When orthorhombic RbLi(NH2)2 (No. 62) is calculated with DFT-r2SCAN, the r²SCAN energy gap without spin-orbit interaction is 3.24 eV.

We ran DFT-r2SCAN on monoclinic K2MoI4O14 (No. 15) and found that its r²SCAN energy gap without spin-orbit interaction is 3.45 eV.

We ran DFT-r2SCAN on Li6Pt2O7 (P-1) and found that its r²SCAN energy gap without spin-orbit interaction is 1.67 eV.

When KHf2N3 (Cmcm) is calculated with DFT-r2SCAN, the r²SCAN energy gap without spin-orbit interaction is 1.15 eV.

When monoclinic Li5AgS3 (No. 15) is calculated with DFT-r2SCAN, the r²SCAN energy gap without spin-orbit interaction is 2.78 eV.

When monoclinic palladium(II) sulfite (No. 11) is calculated with DFT-r2SCAN, the r²SCAN energy gap without spin-orbit interaction is 1.73 eV.

When monoclinic Sr4BiAsI2 (No. 10) is calculated with DFT-r2SCAN, the r²SCAN energy gap without spin-orbit interaction is 1.24 eV.

When monoclinic Ba2SrCaTe4 (No. 10) is calculated with DFT-r2SCAN, the r²SCAN energy gap without spin-orbit interaction is 1.89 eV.

When monoclinic C13H23BN2 (No. 4) is calculated with DFT-r2SCAN, the r²SCAN energy gap without spin-orbit interaction is 4.27 eV.

We ran DFT-r2SCAN on triclinic RbLiN2H4S2O6 (No. 2) and found that its r²SCAN energy gap without spin-orbit interaction is 6.10 eV.

We ran DFT-r2SCAN on orthorhombic RbTaWO6 (No. 46) and found that its r²SCAN energy gap without spin-orbit interaction is 3.70 eV. In the lab, RbTaWO6 (Fd-3m) shows a band gap of 3.8 eV (powder).

When monoclinic C2H4LiO5P (No. 14) is calculated with DFT-r2SCAN, the r²SCAN energy gap without spin-orbit interaction is 5.70 eV.